Simulation summary

crystal  symmetry  method  result
HfZr2Ni3PdAs4  Pm  r2SCAN  volume of the unit cell 181.5 Å³; number of atoms in the cell 11; volume per atom 16.50 Å³
Co2CaSi2  I4/mmm  r2SCAN  conventional cell volume 147.8 Å³; number of atoms in the cell 10; volume per atom 14.78 Å³
Sn3AgAu  C2  PBEsol  unit cell volume (20 atoms) 473.3 Å³
PtSbS3  C2/m  rev-vdW-DF2  volume of the unit cell 420.2 Å³; number of atoms in the cell 20
LuPt5As  P4/mmm  PBEsol  unit-cell volume (7 atoms) 115.0 Å³
AgPd2NiMg4  R-3m  r2SCAN  unit cell volume (hexagonal axes, 24 atoms) 378.0 Å³
sodium bismuth titanate  C2/m  r2SCAN  conventional cell volume 305.2 Å³; number of formula units Z 2; volume per atom 15.26 Å³
AlAuV  P6_3/mmc  r2SCAN  unit-cell volume (6 atoms) 94.56 Å³
Tl5Mg2CaLi2  P4/mmm  PBEsol  unit cell volume 230.8 Å³; number of formula units Z 1
AlZnNiLa  R3m  HSE12+SOC  cell volume (hexagonal axes, Z = 3) 240.7 Å³; volume per atom 20.06 Å³
hcp yttrium  -  r²SCAN+D3  unit cell volume 66.22 Å³; number of atoms in the cell 2
Nb2Hg2O7 pyrochlore  -  r2SCAN  cell volume (Z = 8) 1152 Å³
kesterite SnHgCu2Se4  -  PET-MAD-S 1.6 (machine-learned potential)  volume of the unit cell 396.0 Å³; number of atoms in the cell 16; volume per atom 24.75 Å³
GdCa6NaF16  P-6m2  PBE0  volume of the conventional unit cell 304.6 Å³; number of atoms in the cell 24
MgCaGe3  Pm-3n  r2SCAN  volume of the conventional unit cell (40 atoms) 884.4 Å³
Ti2Hf2Mg4P3N5  P1  r2SCAN  volume of the unit cell (16 atoms) 232.7 Å³
As2TlO4F  C2/m  PBEsol  unit cell volume (Z = 2) 205.4 Å³
Au3CuNi2Pt6Ir4  P1  BEEF-vdW  cell volume V (16 atoms) 244.9 Å³; volume per atom 15.30 Å³
ZnCN2  I-42d  r2SCAN  unit cell volume (32 atoms) 418.6 Å³
Ga2Y4Te  I-42d  r2SCAN  volume of the unit cell (28 atoms) 737.5 Å³
scandium oxide  Pbcn  rigid-ion Morse (force field)  cell volume V (20 atoms) 227.6 Å³
Cu2AlGaS2Se2  C2  PBEsol  cell volume (16 atoms) 315.1 Å³
Rh6Ti2B  Fm-3m  r²SCAN+D3(BJ)  conventional cell volume (Z = 4) 474.5 Å³
Fe3LaCa2O9  P-3m1  PBEsol  conventional cell volume (15 atoms) 158.9 Å³